Simulation summary

compound	space group	case	functional	result
Sr11Ir4O24	I41/a	at 300 K	r²SCAN	frequency below which phonons contribute 50% of κL 30 cm^-1; frequency below which phonons contribute 90% of κL 134 cm^-1
Ca₂Al₂Se₅	P3̄m1	T = 300 K	r2SCAN+rVV10	frequency below which phonons contribute 50% of κL 60 cm^-1; frequency below which phonons contribute 90% of κL 115 cm^-1
ZnAl₂SeS₃	P1	T = 300 K	r²SCAN	frequency below which phonons contribute 50% of κL 47 cm^-1; frequency below which phonons contribute 90% of κL 82 cm^-1
Ga₂TeS₂	I4₁md	T = 300 K	r2SCAN+rVV10	frequency below which phonons contribute 50% of κL 27 cm^-1; frequency below which phonons contribute 90% of κL 88 cm^-1
Th(AsO4)F	C2/m	at 300 K	r²SCAN	frequency below which phonons contribute 50% of κL 45 cm^-1
CrSnVO₆	P4₂nm	T = 300 K	r2SCAN+U	frequency below which phonons contribute 50% of κL 73 cm^-1; frequency below which phonons contribute 90% of κL 240 cm^-1
MgZnSeS	R3m	at 300 K	r²SCAN	frequency below which phonons contribute 50% of κL 54 cm^-1; frequency below which phonons contribute 90% of κL 136 cm^-1
β-Nb2C	P-31m	at 300 K	r²SCAN	frequency below which phonons contribute 50% of κL 131 cm^-1; frequency below which phonons contribute 90% of κL 208 cm^-1
ZnIr₂Se₄	Fd3̄m	T = 600 K	r²SCAN	frequency below which phonons contribute 50% of κL 46 cm^-1; frequency below which phonons contribute 90% of κL 90 cm^-1
CeNF	P4/nmm	at 600 K	r²SCAN	frequency below which phonons contribute 50% of κL 115 cm^-1; frequency below which phonons contribute 90% of κL 423 cm^-1
La₃SbO₃	C2/m	T = 600 K	r²SCAN	frequency below which phonons contribute 50% of κL 45 cm^-1; frequency below which phonons contribute 90% of κL 131 cm^-1
O3-NaScO2	R-3m	at 300 K	r²SCAN	frequency below which phonons contribute 50% of κL 137 cm^-1; frequency below which phonons contribute 90% of κL 314 cm^-1